{"formula": "Hg2CdS3", "sg": "Cc, monoclinic", "xc": "HSE06 + spin-orbit coupling", "undoped Seebeck coefficient with scattering by density of states (600 K) [μV/K]": -750, "undoped Seebeck coefficient with scattering by density of states (900 K) [μV/K]": -485}
{"formula": "Y2Ir3PtAl4", "sg": "P-4m2, tetragonal", "xc": "r²SCAN", "volume [Å³/atom]": 17.9}
{"formula": "Cs3CdH5", "sg": "I4/mcm, tetragonal", "xc": "r²SCAN", "volume [Å³/atom]": 24.8}
{"formula": "TlPSeS2", "sg": "Immm, orthorhombic", "xc": "HSE", "theoretical band gap [eV]": 2.15}
{"formula": "RbPbMnCl5", "sg": "C2/c, monoclinic", "xc": "r2SCAN+U+rVV10", "distance to the next valence band of its spin [eV]": 0.23}
{"formula": "defect chalcopyrite ZnGa2S4", "xc": "vdW-DF3-opt2", "lattice constant a [Å]": 5.284, "lattice constant c [Å]": 10.392, "expt.": "a = 5.274, c = 10.44 Å (defect chalcopyrite, 298 K, structure assignment uncertain)"}
{"formula": "WSi2N4/Sb2Te2Se van der Waals heterostructure", "xc": "r2SCAN+rVV10 with HSE06 band edges", "remark": "this method failed a lab check: barrier for holes", "hole barrier from the lower sheet into the upper [eV]": 0.546}
{"formula": "Tl3Sc3PaS8", "sg": "R-3m, rhombohedral", "case": "300 K", "xc": "r2SCAN+rVV10", "median speed (heat carriers along the best direction) [km/s]": 1.2, "median lifetime (heat carriers along the best direction) [ps]": 4.9}
{"formula": "C7H5F2NO", "sg": "P2_1, monoclinic", "xc": "r2SCAN+rVV10", "shear modulus [GPa]": 7.3, "Young's modulus [GPa]": 18.7, "Poisson ratio": 0.28, "density [g/cm³]": 1.70, "hydrostatic bulk modulus [GPa]": 13.4, "universal anisotropy index": 0.90}
{"formula": "Sr3SnTe4", "sg": "P4/mmm", "xc": "r2SCAN+rVV10", "electrons per atom (filled shells, Sn 5s)": 1.9, "band centre from the valence band top (filled shells, Sn 5s) [eV]": -5.98, "electrons per atom (filled shells, Sn 5p)": 1.9, "electrons per atom (filled shells, Te 5s)": 1.8, "band centre from the valence band top (filled shells, Te 5s) [eV]": -10.52, "electrons per atom (filled shells, Te 5p)": 5.1}
{"formula": "beta-Ga2O3", "sg": "C2/m, monoclinic", "case": "pair made of the hydrogen interstitial and an oxygen vacancy", "xc": "r²SCAN", "remark": "the atom fills the vacancy", "transition level above valence band (+3/+1) [eV]": 1.29}
{"formula": "Re2B3(10-14) surface", "sg": "R-3m, rhombohedral", "xc": "r2SCAN+rVV10", "surface energy [J/m2]": 3.41}
{"formula": "Ti3Ni5", "sg": "Ibam, orthorhombic", "xc": "r²SCAN", "interband ε2 (0.5 eV)": 59, "interband ε2 (0.75 eV)": 37, "interband ε2 (1 eV)": 33, "interband ε2 (1.25 eV)": 29, "interband ε2 (1.5 eV)": 25, "interband ε2 (2 eV)": 27}
{"formula": "TiV2O7", "sg": "Pa-3, cubic", "xc": "r²SCAN", "energy above hull [meV/atom]": 0.0, "cohesive energy [eV/atom]": 6.14, "density [g/cm³]": 2.77}
{"formula": "CaFe2Al", "sg": "Pmma", "xc": "r²SCAN", "quadrupole coupling size (Al) [MHz]": 5.60, "highest NQR line (Al) [MHz]": 1.65}
{"formula": "IrSe2F", "sg": "P3m1, trigonal", "xc": "r2SCAN+rVV10", "electron density of states mass [m_e]": 1.3, "effective density of conduction states at 300 K [per cm³]": 3.7e+19, "distance to the next conduction band [eV]": 1.72, "hole mass [m_e]": 1.4, "hole density of states mass [m_e]": 5.1, "effective density of valence states at 300 K [per cm³]": 2.9e+20}
{"formula": "CrFeB2", "sg": "Pmc21", "case": "double counting: fixed, bands: r2scan, kelvin: 600", "xc": "r2SCAN+DMFT at 600 K with a fixed double counting", "magnetic ions' share of the states at the poorer edge of the gap by DMFT, taken as 0 if there is no gap or a wide band sets it [%]": 0.00}
{"formula": "La6BO6N3", "sg": "Cmcm", "xc": "r2SCAN + spin-orbit coupling", "remark": "The undoped crystal's own electrons and holes change the coefficient by 10 μV/K or more up to 10¹⁸ per cm³ at 900 K, and the second set's often at heavier doping and lower temperature too. Those values hang on the gap, and on giving electrons and holes the same relaxation time. r2SCAN usually makes a gap too narrow. HSE06 gives these bands a gap of 2.02 eV", "undoped Seebeck coefficient (900 K) [μV/K]": -534}
{"formula": "CdZrSeO6", "sg": "P312, trigonal", "xc": "LDA", "lowest optical phonon at the zone centre (negative if imaginary) [cm⁻¹]": -39.87}
{"formula": "NiPtAu8", "sg": "P4/m, tetragonal", "xc": "PBEsol+DMFT", "largest lasting moment of a d shell in the paramagnet [μB]": 0.645, "largest instantaneous moment of a d shell [μB]": 1.017}
{"formula": "rhombohedral InSe", "case": "-1.6% [11-20] uniaxial strain", "xc": "r2SCAN+D3(BJ)", "lattice constant c [Å]": 25.42, "density [g/cm³]": 5.481, "mean distance to the nearest neighbour [Å]": 2.637, "shortest distance from In to its first shell of neighbours [Å]": 2.637, "longest distance from In to its first shell of neighbours [Å]": 2.785, "mean transverse strain [%]": 0.446, "expt.": "unstrained InSe (rhombohedral, R3m): c = 24.85 Å, density 5.53 g/cm³"}
{"formula": "TiNb7N12", "sg": "Pmm2, orthorhombic", "case": "neutral nitrogen vacancy, N-rich limit", "xc": "r²SCAN", "formation energy [eV]": 1.10}
{"formula": "Y2MoO3(SeO3)3", "sg": "P-1, triclinic", "case": "oxygen-site nitrogen, Wyckoff site 2i, x = 0.08, y = 0.6, z = 0.38", "xc": "r2SCAN with HSE06 band edges", "zero phonon line (electron capture at charge 0) [eV]": 2.23, "relaxation energy (electron capture at charge 0) [eV]": 0.96, "mean phonon energy (electron capture at charge 0) [meV]": 59, "lower bound on the Huang Rhys factor (electron capture at charge 0)": 16.4, "classical barrier to nonradiative capture (electron capture at charge 0) [eV]": 0.42, "emission peak if radiative (electron capture at charge 0) [eV]": 1.28}
{"formula": "Dy3Fe2Si3", "sg": "Cmcm", "xc": "r²SCAN", "shear modulus [GPa]": 62}
{"formula": "Ti8C3ON3", "sg": "R-3m, rhombohedral", "xc": "r²SCAN", "states at the Fermi level [per eV per atom]": 0.58}
{"formula": "RuNi2AgCu4", "sg": "R-3m, rhombohedral", "xc": "PBEsol+DMFT", "largest lasting moment of a d shell in the paramagnet [μB]": 0.481, "largest instantaneous moment of a d shell [μB]": 1.556, "mass enhancement of the quasiparticles": 1.715}
{"formula": "amorphous ZnO–SnO2–In2O3 (64.5 mol% ZnO, 26.2 mol% SnO2, 9.3 mol% In2O3)", "xc": "r²SCAN", "remark": "a learned potential made the glass", "static dielectric constant": 14.182}
{"formula": "CaPtRhO6", "sg": "P-31c, trigonal", "xc": "r²SCAN", "formation energy [eV/atom]": -1.24}
{"formula": "HfRh5Si", "sg": "P4/mmm, tetragonal", "xc": "r²SCAN", "field gradient Vzz (Hf) [×10²¹ V/m²]": -0.72, "field gradient's asymmetry (Hf)": 0.00, "quadrupole coupling size (Hf) [MHz]": 58.3, "highest NQR line (Hf) [MHz]": 12.5, "field gradient Vzz (Si) [×10²¹ V/m²]": 1.17, "field gradient's asymmetry (Si)": 0.00}
{"formula": "HfTiFe4", "sg": "P-3m1, trigonal", "xc": "MACE-MPA-0 (machine-learned potential)", "bulk modulus [GPa]": 155}
{"formula": "Sr2MgAg2", "sg": "C2/m", "xc": "r²SCAN", "unscreened plasma energy of free electrons [eV]": 3.57, "least unscreened plasma energy over polarisations [eV]": 3.35, "lowest plasmon [eV]": 4.40, "width of clear window above plasmon [eV]": 0.00, "plasmonic quality −ε1/ε2 at 633 nm": 1.4, "sunlight absorbed by an opaque piece [%]": 25}
{"formula": "ZrTa5C2", "sg": "P2_1/m, monoclinic", "xc": "r²SCAN", "density [g/cm³]": 13.83, "energy above competing phases [meV/atom]": 49, "cohesive energy [eV/atom]": 8.07, "states at Fermi level [per eV per atom]": 0.59}